DFT results

Formula & Method & Result \\
\hline
Nb$_{2}$GaC MAX phase & r2SCAN & unit cell volume 115.5 Å³; number of formula units Z 2 \\
AlB2-type YB$_{2}$ & PBEsol & unit cell volume (Z = 1) 35.48 Å³ \\